DFT results

## Ru₂GaAl (space group Fm3̄m)
PBEsol+DMFT results
Sommerfeld coefficient γ: 9.812 mJ/(mol K²)

## Nb6Mn7 (space group R-3m), (10-11) surface, 4.1 Å film
PBEsol+DMFT results
Sommerfeld coefficient γ: 77.47 mJ/(mol K²)

## NiPtCuAl (space group Pmmm)
PBEsol+DMFT results
Sommerfeld coefficient γ: 2.888 mJ/(mol K²)

## Pt3Zn2, (0001) film, about 11 Å thick ({111} on the underlying cubic axes), with Rh for the outermost Pt
PBEsol+DMFT results
Sommerfeld coefficient γ: 14.365 mJ/(mol K²)